First-principles data

revTPSS gives cubic Nb4Mn4Ru4Al3Ga (P-43m, cubic) (remark: another spin order may be lower) a magnetic moment of 3.84 μB per formula unit. DFT-r2SCAN gives cubic Ra2DyBiO6 (Fm-3m, cubic) (remark: 4f moments left out) a magnetic moment of 0.00 μB per formula unit. DFT-r2SCAN predicts that orthorhombic Pr2Ti3O9 (Pnma, orthorhombic) (remark: 4f moments left out) has a magnetic moment of 0.00 μB per formula unit. HSEsol gives triclinic HgCd7Zn8Te12Se4 (P1, triclinic) a magnetic moment of 0.00 μB per formula unit. r2SCAN+rVV10 gives CsVF6 (R-3m) a magnetic moment of 0.00 μB per formula unit. DFT-PBEsol gives CoW (Pm-3m) (remark: not the ground state) a magnetic moment of 1.66 μB per formula unit. DFT-r2SCAN predicts that rhombohedral Y3Co8Cu (R3m, rhombohedral) has a magnetic moment of 10.13 μB per formula unit. DFT-r2SCAN gives cubic K3AsO3 (P213, cubic) a magnetic moment of 0.00 μB per formula unit. DFT-PBEsol predicts that tetragonal CrRh2 (I41/amd, tetragonal) (remark: another spin order may be lower) has a magnetic moment of 1.35 μB per formula unit. DFT-r2SCAN predicts that tetragonal Fe10GaAl5 (I422, tetragonal) (remark: the magnetic order is undecided) has a magnetic moment of 23.80 μB per formula unit. r2SCAN+U predicts that AgCrVO4 (P4/nmm) has a magnetic moment of 0.00 μB per formula unit. DFT-r2SCAN gives LiSc4O5 (I4/m) a magnetic moment of 0.00 μB per formula unit.